compound, symmetry, functional, result
W7Zn, C2/m, r2SCAN meta-GGA, volume of the conventional unit cell (64 atoms) 1007 Å³
CuMgBi, C2/m, GGA-PBEsol, volume of the conventional unit cell 276.3 Å³; number of formula units Z 4